Computed values

When In6AsP2Sb3 (C2/m) is calculated with r2SCAN+SOC, the formation enthalpy is -0.08 eV per atom.